Simulation summary

PET-MAD-S 1.6 (machine-learned potential) predicts that Hg3ZnS3Se [Pm] has a unit-cell volume (8 atoms) of 201.7 Å³.
DFT (r2SCAN) gives tetragonal Zr$_4$AgZn [P4/mmm] a unit-cell volume of 124.9 Å³ and a number of formula units Z of 1.
DFT (r2SCAN) predicts that cubic VWMoRu [F$\bar{4}$3m] has a unit-cell volume of 233.3 Å³, a number of formula units Z of 4 and a volume per atom of 14.58 Å³.
DFT-PBEsol gives hexagonal SnGe [P$\bar{6}$m2] a unit-cell volume of 114.3 Å³ and a number of atoms in the cell of 4.
DFT-PBEsol predicts that MgMoSe4 [P2/c] has a unit-cell volume (Z = 2) of 273.3 Å³ and a volume per atom of 22.78 Å³.
DFT (r2SCAN) predicts that paratellurite (tellurium dioxide) has a unit-cell volume (Z = 4) of 180.8 Å³ and a volume per atom of 15.07 Å³.
DFT (LDA) gives Ta$_4$AlC$_3$ MAX phase a unit-cell volume of 197.9 Å³ and a number of formula units Z of 2.
r2SCAN+rVV10 predicts that trigonal HgNiSe$_2$ [P$\bar{3}$m1] has a unit-cell volume (Z = 4) of 338.7 Å³.
DFT-PBEsol gives tetragonal SnB$_2$Se$_4$ [I422] a unit-cell volume of 291.3 Å³ and a number of atoms in the cell of 14.
r2SCAN+rVV10 predicts that Cs2NbI4Br2 [I4/mmm] has a unit-cell volume of 717.5 Å³ and a number of atoms in the cell of 18.
DFT (r2SCAN) predicts that hexagonal PtIn$_3$Ga$_3$Ge$_2$ [P$\bar{6}$2m] has a unit-cell volume of 179.5 Å³ and a number of formula units Z of 1.
r2SCAN+U gives rhombohedral Lu$_4$HfTi$_3$O$_{14}$ [R$\bar{3}$m] a unit-cell volume (hexagonal axes, 66 atoms) of 772.9 Å³.
MACE-MPA-0 (machine-learned potential) gives tetragonal magnesium boron nitride (Mg$_3$BN$_3$) [P4/mmm] a unit-cell volume of 76.30 Å³ and a number of atoms in the cell of 7.
r2SCAN+rVV10 predicts that PrNdTe2 [R3m] has a unit-cell volume (hexagonal axes) of 387.4 Å³, a number of formula units Z of 3 and a volume per atom of 32.28 Å³.
DFT (r2SCAN) predicts that orthorhombic Cs$_3$SbO$_4$ [Pmmn] has a unit-cell volume (16 atoms) of 408.5 Å³ and a volume per atom of 25.53 Å³.
DFT (r2SCAN) gives rhombohedral OsIr [R$\bar{3}$m] a unit-cell volume (hexagonal axes, 6 atoms) of 84.66 Å³ and a volume per atom of 14.11 Å³.
DFT-PBEsol predicts that SrTa2Sb2O9 [Fmm2] has a unit-cell volume of 773.4 Å³ and a number of formula units Z of 4.
DFT-PBE gives trigonal Sn$_7$Ge$_3$Pb$_2$ [P3m1] a unit-cell volume of 411.9 Å³ and a number of formula units Z of 1.
hybrid DFT (HSE06) gives rhombohedral CdZnTe$_2$ [R3m] a unit-cell volume (hexagonal axes) of 385.4 Å³ and a number of formula units Z of 3.
r2SCAN+rVV10 gives monoclinic DySbI$_6$ [C2] a unit-cell volume (16 atoms) of 672.0 Å³ and a volume per atom of 42.00 Å³.
DFT (LDA) gives HfO2 [P-3m1] a unit-cell volume (3 atoms) of 40.23 Å³.
PET-OMAD-S (machine-learned potential) predicts that hexagonal Rh$_5$B$_4$ [P6$_3$/mmc] has a unit-cell volume of 190.2 Å³ and a number of atoms in the cell of 18.
PET-MAD-S 1.6 (machine-learned potential) gives cubic Pd$_3$In [Pm$\bar{3}$m] a unit-cell volume (4 atoms) of 63.98 Å³.
DFT (r2SCAN) predicts that tetragonal Rh$_3$CoGa$_4$ [P4/mmm] has a unit-cell volume of 104.9 Å³ and a number of atoms in the cell of 8.